| Crystal | Symmetry | Method | Remark | Net magnetic moment [μB/formula unit] |
|---|---|---|---|---|
| HgVBr4 | C2/m | r2SCAN+rVV10 | not the ground state | 3.0 |